At the DFT-r2SCAN level, GaNbTaC in P-3m1 shows a field gradient Vzz (Ta) of 8.11 ×10²¹ V/m², a field gradient's asymmetry (Ta) of 0.00, a quadrupole coupling size (Ta) of 622 MHz, a highest NQR line (Ta) of 133 MHz, a field gradient Vzz (Nb) of 3.65 ×10²¹ V/m² and a field gradient's asymmetry (Nb) of 0.00.

At the DFT-r2SCAN level, ZnAgSr2 in P4/mmm shows a field gradient Vzz (Zn) of 0.93 ×10²¹ V/m², a field gradient's asymmetry (Zn) of 0.00, a quadrupole coupling size (Zn) of 2.75 MHz and a highest NQR line (Zn) of 0.824 MHz.

According to DFT-r2SCAN, Li3InB2O6 in P2_1/c has a field gradient Vzz (In) of 2.65 ×10²¹ V/m², a field gradient's asymmetry (In) of 0.90, a quadrupole coupling size (In) of 49.5 MHz and a highest NQR line (In) of 7.68 MHz.

At the DFT-r2SCAN level, RuKIO6 in P312 shows a field gradient Vzz (O) of 12.0 ×10²¹ V/m², a field gradient's asymmetry (O) of 0.72, a quadrupole coupling size (O) of 7.42 MHz and a highest NQR line (O) of 2.06 MHz.